Cu2Au6Al in P42/mnm, #136 was studied in r2SCAN, where its volume equals 15.8 Å³/atom.

Within r2SCAN, La3Ni2Zn9 in Immm, #71 is found to have a width of hyperbolic range of 0.00 eV and a mean interband ε2 from 800 to 2500 nm of 51.

Ti12InGa3 in Pmmm was studied in r2SCAN, where its net magnetic moment equals 0.00 μB/atom.

Within r2SCAN+SOC, dichromium pentoxide in Pmmn, #59 is found to have an orbital moments (spins along a, Cr) of -0.010 μB and an orbital moments (spins along b, Cr) of -0.009 μB.

FeCo6Ge in P-6m2 was studied in PBEsol+SOC, where its density of states within about 0.2 eV of the Fermi level equals 1.158 states/eV per atom, its largest spin moment on one atom equals 2.396 μB and its largest orbital moment on one atom, in size equals 0.060 μB.

AlInB8P6Sb4 in Pm, #6 was studied in LDA (remark: doubtful: the gap is so narrow that the bands may be crossed or inverted), where its theoretical smallest direct gap equals 0.230 eV.

Within r2SCAN shifted to the HSE06 gap, SnTa2O6 in C2/m, #12 is found to have a refractive index at long wavelengths of 2.17, an electronic permittivity of 4.73, a refractive index at 589 nm of 2.26, a birefringence at long wavelengths of 0.206, a birefringence at 589 nm of 0.242 and a Abbe number of 18. Experimentally, SnTa2O6 (C2/c) has a refractive index of 2.499 (at 589 nm, greatest principal value).

ZrSnS2Se2 in Cm, #8 was studied in LDA, where its density of states within about 0.2 eV of the Fermi level equals 0.231 states/eV per atom.

Rb3Au3Bi2 in R-3m, #166 was studied in r2SCAN+rVV10, where its hole mass (in the ab plane) equals 0.66 m_e and its hole mass (along c) equals 0.32 m_e.

Y3ScO6 in R-3, #148 was studied in LDA (remark: doubtful), where its hole mass (harmonic mean over directions) equals 1.486 m_e.

rocksalt yttrium monoselenide in Fm-3m, #225 (under uniaxial strain of -0.8% in the [001] direction) was studied in HSE06, where its density of states within about 0.2 eV of the Fermi level equals 0.444 states/eV per atom, its mean Fermi velocity equals 9.436 10⁵ m/s, its energy relative to the unstrained cell equals 0.911 meV/atom and its uniaxial stress, positive in tension equals -1.638 GPa.

W incorporated on the Nb sublattice (W_Nb) in ilmenite-type LN in R-3, #148 was studied in DD-RSH-CAM (remark: further charges may be stable), where its transition level above valence band (+1/-1) equals 5.12 eV, its transition level below conduction band (+1/-1) equals 1.72 eV, its transition level above valence band (-1/-3) equals 5.87 eV and its transition level below conduction band (-1/-3) equals 0.98 eV.

A neutral vacancy on the Ti sublattice (V_Ti) in anti-CdI2-type dititanium oxide (titanium chemical potential at its upper limit) was studied in r2SCAN, where its unrelaxed formation energy equals 3.32 eV and its change of net moment equals 0.0 μB.

Within PBEsol, Co5Ni7 in Cmmm is found to have a net magnetic moment of 1.05 μB/atom.

PbHgNpBr6 in P-31c, #163 was studied in r2SCAN+rVV10, where its mean Bader charge (Pb) equals 1.21 e, its mean Bader charge (Hg) equals 0.07 e, its mean Bader charge (Np) equals 2.11 e and its mean Bader charge (Br) equals -0.57 e.

B incorporated on the C sublattice (B_C) in hexagonal Al4SiC4 (2b position, (x, y, z) = (1/3, 2/3, 0.21), growth chemical potentials giving the defect its lowest E_form) was studied in r2SCAN with HSE06 band edges (remark: further charges may be stable), where its formation energy with Fermi level in mid gap equals 1.04 eV.

Within r2SCAN, the (001) surface of Ba3AlO5 in I4/mcm (ending in Ba2O over 2 O and, on the other side, ending in 2 O over BaAl) is found to have a mean surface energy of 1.11 J/m² and a mean tensile surface stress averaged over directions of 0.2 N/m.

La2Pd9Sn4 in P-3m1 was studied in r2SCAN, where its electrons per atom (filled shells, Sn 5s) equals 1.4, its band centre from the Fermi level (filled shells, Sn 5s) equals -7.96 eV, its electrons per atom (filled shells, Sn 5p) equals 2.7 and its band centre from the Fermi level (filled shells, Sn 5p) equals -3.32 eV.

Within HSE06, Nb incorporated on the Hf sublattice (Nb_Hf) in SrHfSi3O9 in P-6c2, #188 is found to have a transition level above valence band (+1/0) of 3.84 eV, a transition level below conduction band (+1/0) of 2.71 eV, a transition level above valence band (0/-1) of 5.21 eV and a transition level below conduction band (0/-1) of 1.34 eV.

Ru2VO4F2 in Pc was studied in r2SCAN+U, where its formation energy equals -1.86 eV/atom.

Within r2SCAN, Ni3B in P21/m is found to have an interband ε2 (0.5 eV) of 83, an interband ε2 (0.75 eV) of 54, an interband ε2 (1 eV) of 41, an interband ε2 (1.25 eV) of 33, an interband ε2 (1.5 eV) of 25 and an interband ε2 (2 eV) of 15.

KFePdO4 in P2/m, #10 was studied in HSE06, where its theoretical least direct gap equals 2.69 eV.

Within r2SCAN+D3(BJ), stibnite Sb2S3 in Pnma is found to have a lowest optical phonon at the zone centre (negative if imaginary) of 23.78 cm⁻¹.

Within r2SCAN, PdSnAs in P21/c, #14 is found to have a mean Bader basin volume (Pd) of 18.6 Å³, a mean Bader basin volume (Sn) of 21.4 Å³ and a mean Bader basin volume (As) of 21.4 Å³.

RbPrS2 in R-3m (+1.5% biaxial strain in the (0001) plane) was studied in PBEsol, where its density of states within about 0.2 eV of the Fermi level equals 2.163 states/eV per atom, its mean Fermi velocity equals 0.399 10⁵ m/s, its spin polarisation near the Fermi level equals 100 % and its largest spin moment on one atom equals 1.914 μB.

Within r2SCAN, calcium carbonate in P63/mmc, #194 is found to have a net magnetic moment of 0.00 μB/atom.

Within r2SCAN+rVV10, BaSnOS in Pbcm is found to have an energy above hull of 65 meV/atom, a cohesive energy of 4.82 eV/atom, a density of 4.88 g/cm³ and a formation energy with spin-orbit coupling of -1.915 eV/atom.

HoPtBi in F-43m was studied in HSE06 (remark: 4f levels left out), where its theoretical band gap equals 0.00 eV.

Within r2SCAN, CrNi5Rh2 in Pbam, #55 is found to have a mean Bader charge (Cr) of 0.93 e, a mean Bader charge (Ni) of 0.01 e and a mean Bader charge (Rh) of -0.49 e.

Y4InN3 in P63/mmc, #194 was studied in HSE06, where its theoretical band gap equals 0.00 eV.

Within HSEsol, Si4C3Ge in P-43m (at 6 GPa) is found to have a theoretical band gap of 0.00 eV.

Within r2SCAN, the (11-20) surface of Fe3Al13 in R3c (ending in 2 Al over Fe) is found to have a work function of 4.13 eV.